Crystal	Symmetry	System	Functional	Remark	Result
tetragonal Cs2Ca6Au2SnSb3	P4mm, No. 99	-	r2SCAN+rVV10	-	volume 33 Å³/atom
MnP4	Cc	-	r2SCAN	-	elastic constant (C46) 8.6 GPa
rhombohedral GdYIr3Ga	R3m, No. 160	at 4 GPa	HSE06	-	calculated band gap 0.0 eV
trigonal Sr3Y2MoO9	P-3m1, No. 164	-	GW (G₀W₀@r2SCAN)	-	calculated band gap 3.5 eV
CaPd6Sn4	P-6m2	-	r2SCAN	-	colour CIELAB (L*) 79; colour CIELAB (a*) -2; colour CIELAB (b*) 3; colour CIELAB (C*) 4
orthorhombic ScTi2Sb	Cmcm, No. 63	-	r2SCAN	-	bulk modulus 97 GPa
orthorhombic Cs2LiWF6	Pmmn, No. 59	-	r2SCAN+U	-	sizes of spin moments (with spin-orbit coupling, W) 1.45 μB; net spin moment (with spin-orbit coupling) 2.96 μB per formula unit
TmNi4B	P6/mmm	-	r2SCAN	-	resistivity times mean free path along worst axis 23.9 ×10⁻¹⁶ Ω m²
trigonal FeZnGa	P-3m1, No. 164	-	LDA, by the generalised Bloch theorem	-	gain of a spin spiral over the lowest collinear order, by the generalised Bloch theorem 0.0 meV per magnetic atom
monoclinic CuAgSiSSe2	P21, No. 4	-	PBEsol	-	formation energy -0.3 eV/atom
tetragonal Li2MnSnSe4	I-4, No. 82	-	r2SCAN	-	lattice constant a 5.958 Å; lattice constant c 11.51 Å
interface between Si0.7Hf0.3O1.71N0.19 and 4H-SiC	-	-	r2SCAN with hybrid band edges	a learned potential made the glass; this method failed a lab check: barrier for electrons	electron barrier 2.28 eV
trigonal CsPdGaF6	P312, No. 149	-	r2SCAN shifted to the HSE06 gap	-	refractive index at 589 nm (across c) 1.49; refractive index at 589 nm (along c) 1.46
hexagonal V2MoS6	P-6m2, No. 187	-	sX-LDA	-	calculated band gap 0.0 eV
orthorhombic BaVOF4	Pca21, No. 29	-	r2SCAN+U	-	elastic constant (C44) 17.2 GPa; elastic constant (C55) 30.1 GPa; elastic constant (C66) 29.4 GPa
orthorhombic Al4ZrGeSe10	Amm2, No. 38	-	LDA	doubtful: it includes the strain energy of another functional's geometry	formation energy -0.7 eV/atom
K2MnO4	Pnma	-	r2SCAN+U	-	rms displacement along one axis at 0 K (K) 0.064 Å; rms displacement along one axis at 0 K (Mn) 0.045 Å; rms displacement along one axis at 0 K (O) 0.077 Å
monoclinic CuAuSn6	C2/m, No. 12	-	r2SCAN	-	states at the Fermi level per eV per atom of its element (Cu 3d) 0.051; states at the Fermi level per eV per atom of its element (Au 5d) 0.045; states at the Fermi level per eV per atom of its element (Sn 5s) 0.054; states at the Fermi level per eV per atom of its element (Sn 5p) 0.51
trigonal B2Al4P5As	P3m1, No. 156	-	PBEsol	-	mean electron effective mass 0.40 m_e
α-SnO	P4/nmm	F on O's site next to Ga on Sn's site	r2SCAN	-	binding energy (positive if they attract) (F_O(+1) + Ga_Sn(-1) → F_O–Ga_Sn(0)) 0.44 eV
YbIrGe	Pnma	-	r2SCAN	-	electrons per atom (filled shells, Ge 4s) 1.2; band centre from the Fermi level (filled shells, Ge 4s) -9.41 eV; electrons per atom (filled shells, Ge 4p) 2.8; band centre from the Fermi level (filled shells, Ge 4p) -3.63 eV
monoclinic AgMn4O8	C2/m, No. 12	-	HSE06	-	calculated band gap 0.0 eV
monoclinic SrSiN2	P21/c, No. 14	N monovacancy (V_N), site 4e at 0.29 0.09 0.92, in the growth that favours it most	r2SCAN with HSE06 band edges	-	formation energy with Fermi level at valence band top (charge +3) -1.40 eV; formation energy with Fermi level at valence band top (charge +2) -1.17 eV; formation energy with Fermi level at valence band top (charge +1) -0.62 eV; formation energy with Fermi level at valence band top (charge 0) 2.46 eV; formation energy with Fermi level at valence band top (charge -1) 5.67 eV
amorphous Ge0.44Sb0.19Se0.37	-	-	r2SCAN with HSE06's shift	a learned potential made the glass	refractive index at 1550 nm 4.228
Nd2Be2SiO7	P-421m	-	r2SCAN shifted to the HSE06 gap	-	refractive index at long wavelengths 1.82; electronic permittivity 3.32; refractive index at 589 nm 1.84; birefringence at long wavelengths 0.028; birefringence at 589 nm 0.029; Abbe number 60
monoclinic Ba3CaNp2O9	C2/m, No. 12	-	r2SCAN	-	hole mass (along b) 8.5 m_e; hole mass (along a) 10 m_e
monoclinic Cs2TiCl4Br2	C2/m, No. 12	on the lattice of Cs2HfCl4Br2	PBEsol	-	lowest optical phonon at the zone centre (negative if imaginary) 32.02 cm⁻¹; mean electronic relative permittivity 3.540; long-wavelength refractive index (mean over directions) 1.881
tetragonal Ac2MnO2Se2	P-4m2, No. 115	-	r2SCAN shifted to the HSE06 gap	-	onset of direct absorption at 1 per μm 3.22 eV; calculated onset above band gap 0.04 eV; onset of direct absorption at 10 per μm 3.61 eV; direct absorption at 589 nm 0.00 per μm; efficiency of an ideal solar cell 0.5 μm thick by direct absorption 2.6 %
orthorhombic SrZnSn2 (110) surface	Cmcm, No. 63	-	r2SCAN	-	surface energy 0.5 J/m2
monoclinic Cu2(PO4)F (10-1) surface	C2/c, No. 15	outermost layer O, subsurface O and Cu, from the bulk band edges	r2SCAN	-	surface electron affinity 5.8 eV
monoclinic Sc4SeS5	C2/m, No. 12	Sc monovacancy (V_Sc), site 4i at 0.49 0 0.73	HSE06	-	transition level above valence band (+1/-1) 0.82 eV; transition level below conduction band (+1/-1) 0.17 eV; transition level above valence band (-1/-2) 0.86 eV; transition level below conduction band (-1/-2) 0.13 eV; transition level above valence band (-2/-3) 0.91 eV; transition level below conduction band (-2/-3) 0.08 eV
Ce2MnN3	Immm	-	r2SCAN	-	bulk modulus 159 GPa